Simulation summary

formula  space group  case  method  remark  result
orthorhombic Cu2AgPS4  Pmn2_1  point defect F_{S}, site 4b at 0.22 0.66 0.63, in the growth that favours it most  r2SCAN with HSE06 band edges  -  formation energy with Fermi level at valence band top (charge +1) 0.29 eV; formation energy with Fermi level at valence band top (charge -1) 2.80 eV
NaSi  C2/c  Al on Si's site, site 8f at 0.1 0.46 0.86, in the growth that favours it most  r2SCAN with HSE06 band edges  further charges may be stable  formation energy with Fermi level at valence band top (charge +1) 1.06 eV; formation energy with Fermi level at valence band top (charge 0) 1.13 eV; formation energy with Fermi level at valence band top (charge -1) 1.86 eV
SbAs3Se6  P21/m  N on Se's site, site 2e at 0.6 0.25 0.44, in the growth that favours it most  r2SCAN+rVV10 with HSE06 band edges  -  formation energy with Fermi level at valence band top (charge +1) 3.48 eV; formation energy with Fermi level at valence band top (charge 0) 2.71 eV; formation energy with Fermi level at valence band top (charge -1) 2.71 eV
Ca(OH)Cl  P63mc  O vacancy, in the growth that favours it most  r2SCAN with HSE06 band edges  further charges may be stable  formation energy with Fermi level at valence band top (charge +2) -3.06 eV; formation energy with Fermi level at valence band top (charge 0) 1.87 eV; formation energy with Fermi level at valence band top (charge -1) 8.84 eV; formation energy with Fermi level at valence band top (charge -2) 16.34 eV
trigonal MoSeS  P-3m1  point defect Nb_{Mo}, in the growth that favours it most  r2SCAN+rVV10 with HSE06 band edges  further charges may be stable  formation energy with Fermi level at valence band top (charge 0) 0.30 eV; formation energy with Fermi level at valence band top (charge -1) 0.39 eV
beta-GaTe  -  point defect As_{Te}, in the growth that favours it most  r2SCAN+rVV10 with HSE06 band edges  -  formation energy with Fermi level at valence band top (charge 0) 0.83 eV; formation energy with Fermi level at valence band top (charge -1) 0.87 eV
orthorhombic IrPTe  Pbca  point defect N_{P}, in the growth that favours it most  r2SCAN with HSE06 band edges  -  formation energy with Fermi level at valence band top (charge 0) 3.33 eV; formation energy with Fermi level at valence band top (charge -1) 4.99 eV; formation energy with Fermi level at valence band top (charge -2) 6.81 eV
orthorhombic ZnTmCsSe3  Cmcm  point defect Li_{Zn}, in the growth that favours it most  r2SCAN+rVV10 with HSE06 band edges  further charges may be stable  formation energy with Fermi level at valence band top (charge +1) 1.02 eV; formation energy with Fermi level at valence band top (charge 0) 0.77 eV; formation energy with Fermi level at valence band top (charge -1) 1.00 eV
monoclinic PdGeO4  C2/m  point defect Al_{Ge}, in equilibrium with the phases into which the crystal would decompose  r2SCAN+rVV10 with HSE06 band edges  -  formation energy with Fermi level at valence band top (charge -1) 2.50 eV
cubic NbGaBa2O6  Fm-3m  point defect Si_{Ga}, in the growth that favours it most  r2SCAN with HSE06 band edges  further charges may be stable  formation energy with Fermi level at valence band top (charge +1) -1.23 eV; formation energy with Fermi level at valence band top (charge 0) 2.82 eV
rhombohedral ordered CdTe0.75Se0.25  R3m  point defect Se_{Cd}, site 3a at 0 0 0.74, in the growth that favours it most  r2SCAN+rVV10 with HSE06 band edges  further charges may be stable  formation energy with Fermi level at valence band top (charge +2) 1.81 eV; formation energy with Fermi level at valence band top (charge +1) 1.74 eV; formation energy with Fermi level at valence band top (charge 0) 1.90 eV
orthorhombic ordered Cd0.25Zn0.75Se  Amm2  point defect V_{Zn}, site 2a at 0 0 0.5, in the growth that favours it most  r2SCAN+rVV10 with HSE06 band edges  further charges may be stable  formation energy with Fermi level at valence band top (charge +2) 1.87 eV; formation energy with Fermi level at valence band top (charge 0) 2.28 eV; formation energy with Fermi level at valence band top (charge -1) 2.34 eV; formation energy with Fermi level at valence band top (charge -2) 3.10 eV
trigonal CdMg2O3  P-3m1  point defect Fe_{Mg}, in the growth that favours it most  r2SCAN with HSE06 band edges  -  formation energy with Fermi level at valence band top (charge +2) -3.24 eV; formation energy with Fermi level at valence band top (charge +1) -2.35 eV
orthorhombic MgLi2Br4  Cmmm  point defect Mn_{Mg}, in the growth that favours it most  r2SCAN with HSE06 band edges  -  formation energy with Fermi level at valence band top (charge +2) -1.75 eV; formation energy with Fermi level at valence band top (charge -1) 5.63 eV
tetragonal MgCu2SiTe4  I-42m  point defect Fe_{Mg}, in the growth that favours it most  r2SCAN+rVV10 with HSE06 band edges  further charges may be stable  formation energy with Fermi level at valence band top (charge +1) 0.84 eV; formation energy with Fermi level at valence band top (charge 0) 0.90 eV; formation energy with Fermi level at valence band top (charge -1) 2.17 eV; formation energy with Fermi level at valence band top (charge -2) 4.17 eV
orthorhombic BaNaP3O9  P2_12_12_1  point defect N_{O}, site 4a at 0.08 0.4 0.78, in the growth that favours it most  r2SCAN with HSE06 band edges  -  formation energy with Fermi level at valence band top (charge 0) 2.15 eV; formation energy with Fermi level at valence band top (charge -1) 4.66 eV
monoclinic GeNb2Te4  P2_1/c  point defect N_{Te}, site 4e at 0.37 0.74 0.12, in the growth that favours it most  r2SCAN+rVV10 with HSE06 band edges  -  formation energy with Fermi level at valence band top (charge +1) 2.83 eV; formation energy with Fermi level at valence band top (charge 0) 2.72 eV; formation energy with Fermi level at valence band top (charge -1) 2.91 eV
cubic In7GeIrO8  F-43m  point defect V_{O}, site 16e at 0.6 0.6 0.6, in the growth that favours it most  r2SCAN with HSE06 band edges  -  formation energy with Fermi level at valence band top (charge +2) -1.72 eV; formation energy with Fermi level at valence band top (charge 0) 0.67 eV
monoclinic TeSeO4  Cc  point defect S_{O}, site 4a at 0.5 0.25 0.82, in the growth that favours it most  r2SCAN with HSE06 band edges  further charges may be stable  formation energy with Fermi level at valence band top (charge +3) 0.37 eV; formation energy with Fermi level at valence band top (charge 0) 3.52 eV; formation energy with Fermi level at valence band top (charge -1) 6.50 eV; formation energy with Fermi level at valence band top (charge -2) 8.99 eV
tetragonal PdS  -  point defect Cu_{i}, in the growth that favours it most  r2SCAN with HSE06 band edges  -  formation energy with Fermi level at valence band top (charge +1) -0.16 eV; formation energy with Fermi level at valence band top (charge 0) 0.67 eV
cubic K3P6N11  P4_132  point defect Cu_{i}, in equilibrium with the phases into which the crystal would decompose  r2SCAN with HSE06 band edges  -  formation energy with Fermi level at valence band top (charge +1) -0.49 eV; formation energy with Fermi level at valence band top (charge 0) 3.75 eV
Dy3CuGeSe7  P63  Zr on Dy's site, in the growth that favours it most  r2SCAN with HSE06 band edges  further charges may be stable  formation energy with Fermi level at valence band top (charge +1) -0.20 eV; formation energy with Fermi level at valence band top (charge 0) 1.42 eV
rhombohedral W2Zn2SrBa3O12  R3m  point defect Ho_{Sr}, in the growth that favours it most  r2SCAN with HSE06 band edges  further charges may be stable  formation energy with Fermi level at valence band top (charge +1) -1.49 eV; formation energy with Fermi level at valence band top (charge 0) 2.20 eV
cristobalite-type BAsO4  -  point defect O_{i}, in the growth that favours it most  r2SCAN with HSE06 band edges  -  formation energy with Fermi level at valence band top (charge +1) 1.47 eV; formation energy with Fermi level at valence band top (charge 0) 3.58 eV; formation energy with Fermi level at valence band top (charge -1) 7.45 eV; formation energy with Fermi level at valence band top (charge -2) 12.35 eV
monoclinic TaLaBa2O6  C2/m  point defect Cr_{Ta}, in the growth that favours it most  r2SCAN with HSE06 band edges  -  formation energy with Fermi level at valence band top (charge -1) 3.50 eV; formation energy with Fermi level at valence band top (charge -2) 6.22 eV
tetragonal AlGaCu2Se4  I-42m  point defect Al_{Ga}, in the growth that favours it most  r2SCAN with HSE06 band edges  -  formation energy with Fermi level at valence band top (charge 0) -0.01 eV
PtSnSe  Pca21  I on Se's site, in the growth that favours it most  r2SCAN with HSE06 band edges  further charges may be stable  formation energy with Fermi level at valence band top (charge +1) 1.07 eV; formation energy with Fermi level at valence band top (charge 0) 1.71 eV
orthorhombic CdNaAs  Pnma  point defect As_{i}, in the growth that favours it most  r2SCAN with HSE06 band edges  further charges may be stable  formation energy with Fermi level at valence band top (charge +1) 1.89 eV; formation energy with Fermi level at valence band top (charge 0) 2.10 eV; formation energy with Fermi level at valence band top (charge -1) 2.46 eV
monoclinic In2Si2O7  C2/m  point defect Mg_{In}, in the growth that favours it most  r2SCAN with HSE06 band edges  further charges may be stable  formation energy with Fermi level at valence band top (charge +2) 2.47 eV; formation energy with Fermi level at valence band top (charge 0) 1.55 eV; formation energy with Fermi level at valence band top (charge -1) 3.20 eV
wurtzite InSb  -  point defect Ni_{In}, in the growth that favours it most  r2SCAN+rVV10 with HSE06 band edges  further charges may be stable  formation energy with Fermi level at valence band top (charge +1) 2.14 eV; formation energy with Fermi level at valence band top (charge 0) 1.82 eV; formation energy with Fermi level at valence band top (charge -1) 1.89 eV; formation energy with Fermi level at valence band top (charge -2) 2.51 eV; formation energy with Fermi level at valence band top (charge -3) 3.58 eV
orthorhombic SnMg2GeN4  Pmn2_1  point defect O_{N}, site 2a at 0 0.67 0.64, in equilibrium with the phases into which the crystal would decompose  r2SCAN with HSE06 band edges  -  formation energy with Fermi level at valence band top (charge 0) 2.16 eV
C4H4BrN2NaO3  C2/c  N vacancy, site 8f at 0.25 0.49 0.99, in equilibrium with the phases into which the crystal would decompose  r2SCAN+rVV10 with HSE06 band edges  -  formation energy with Fermi level at valence band top (charge +1) 0.91 eV; formation energy with Fermi level at valence band top (charge 0) 2.39 eV; formation energy with Fermi level at valence band top (charge -1) 5.75 eV